Computed values

Ni (space group Fm-3m) was studied in optB88-vdW, where its unit cell volume (4 atoms) equals 43.22 Å³.
Nd3Y2Ge3 (space group P63/mcm) was studied in r²SCAN, where its conventional cell volume equals 432.3 Å³, its number of formula units Z equals 2 and its volume per atom equals 27.02 Å³.
Within r²SCAN, Si2B (space group I41/amd) is found to have a volume of the conventional unit cell of 176.4 Å³, a number of formula units Z of 4 and a volume per atom of 14.70 Å³.
copper tin chloride (Cu2Sn2Cl7) (space group C2/m) was studied in r²SCAN+rVV10, where its cell volume (Z = 2) equals 572.4 Å³.